Simulation summary

Within r2SCAN+rVV10, EuAl2Te4 (space group P4/nbm) is found to have an average electron effective mass of 0.29 m_0.